We ran r²SCAN+U on LiTa(BO₃)₂ [R3̄] and found that its total magnetic moment per formula unit is 0.00 μB.
When Cs₂RhClBr₅ [I4mm] is calculated with OFR2 (remark: another spin order may be lower), the net moment is 0.99 μB/formula unit.
We ran r²SCAN+rVV10 on BiSb₂Se₅ [Pnnm] and found that its net moment is 0.00 μB/formula unit.
We ran r²SCAN on protactinium nitride (PaN) [Fm3̄m] and found that its total spin moment is 0.00 μB/formula unit.
When BaFe₃(PO₄)₃ [Imma] is calculated with r²SCAN+U, the net moment is 3.00 μB/formula unit.
When TiMnSi₂ [Pmn2₁] is calculated with r²SCAN (remark: another spin order may be lower), the net magnetic moment is 1.90 μB/formula unit.
When Li7Sn2 [Cmmm] is calculated with r²SCAN, the total spin moment is 0.00 μB per formula unit.
We ran r²SCAN+rVV10 on Zn₂InSbN₄ [I4̄] and found that its net magnetic moment is 0.00 μB/formula unit.
We ran r²SCAN on Ba₂SrNb₂As₄ [Pmn2₁] and found that its total spin moment per formula unit is 0.00 μB.
When K4NiFe2O6 [C2/m] is calculated with r²SCAN, the total magnetic moment is 0.00 μB per formula unit.
We ran r²SCAN on B2 FeCo [Pm3̄m] and found that its net moment is 4.8 μB/formula unit.
When LiBa4Ni [F-43m] is calculated with r²SCAN, the magnetic moment per formula unit is 0.57 μB.